Calculations on a (0 0 1)-oriented BaLaNi$_2$N$_2$ surface in Pmc2$_1$, No. 26 with r2SCAN yield a specific surface energy of 0.58 J/m^2.

Calculations on CsCl-type LiAg in Pm$\bar{3}$m, No. 221 with r2SCAN yield a net spin moment of 0.00 μB per atom.

With r²SCAN+rVV10, we obtain for Rh$_3$Ga$_2$Pb in P6/mmm, No. 191 a volume of 17.5 A^3/atom.

Calculations on Ti$_5$Sn$_2$Si in I4/mcm, No. 140 (double counting: fixed, kelvin: 600) with PBEsol+DMFT at 600 K with a fixed double counting, paramagnetic yield an E$_g$ (DMFT, paramagnetic) of 0.0 eV, a mass renormalisation factor within DMFT of 1.3, a Sommerfeld coefficient γ per formula unit from DMFT of 17.0 mJ/(mol K²), a largest PM-state long-lived site magnetic moment along one axis calculated with DMFT of 0.2 μ_B and a maximum root-mean-square z component of the instantaneous local moment in DMFT of 1.67 μ_B.

With MACE-MPA-0+D3(BJ) (machine-learned potential), we obtain for an atomically thin sheet of ordered Hf$_{0.25}$Zr$_{0.75}$Se$_2$ in P$\bar{3}$m1, No. 164 (3 layers) an energy of cleavage of 0.45 J/m^2.

Calculations on NaOH·H$_2$O in P2, No. 3 with r²SCAN+rVV10 yield a net spin moment of 0.00 μB per atom.

Calculations on CsFeVO$_4$ in I$\bar{4}$, No. 82 with PBE yield a density of 3.44 g/cm³, an energy relative to the most stable decomposition products of 12 meV/atom, an atomization energy per atom of 5.36 eV atom⁻¹ and a DOS at E$_F$ of 0.51 per eV per atom.

With PBE, we obtain for ScCrC$_2$ in P6$_3$/mmc, No. 194 a density of 4.86 g/cm³, an energy relative to the most stable decomposition products of -3 meV/atom, an atomization energy per atom of 6.35 eV atom⁻¹ and a DOS at E$_F$ of 0.46 per eV per atom.

With r2SCAN, we obtain for KCd(CO3)F in P-6m2 a density of 3.93 g/cm³, an energy relative to the most stable decomposition products of 25 meV/atom and an atomization energy per atom of 4.62 eV atom⁻¹.

With r2SCAN, we obtain for TiMoB4 in Cmcm a net spin moment of 0.00 μB per atom.

With HSE06, we obtain for RbCaBi in Pnma, No. 62 a calculated E$_{gap}$ of 1.40 eV.

With isotropic Eliashberg theory in r²SCAN, we obtain for Li$_5$Si$_2$ in R$\bar{3}$m, No. 166 an isotropic Migdal–Eliashberg critical temperature of 0.0 K.